crystal, symmetry, theory, remark, total spin moment per formula unit [μB]
Ta2VN5, P21/c, r²SCAN+rVV10, -, 0.00
tetragonal AgTl₂, "I4/mcm, tetragonal", r²SCAN, -, 0.00
orthorhombic FeCu₂In₄, "Fmmm, orthorhombic", GGA-PBEsol, another spin order may be lower, 1.42
triclinic Cs₁₂Ag₆Bi₅AuCl₃₆, "P1̄, triclinic", HSEsol, -, 0.00
orthorhombic K₂PdS₂, "Immm, orthorhombic", HSEsol, -, 0.00
monoclinic MgCo₂V₂O₈, "Pm, monoclinic", r²SCAN+U, -, 6.00
cubic InCo₇O₁₂, "Im3̄, cubic", r²SCAN, another spin order may be lower, 2.0
CrMn6SbO12, C2/m, r²SCAN, another spin order may be lower, 27.0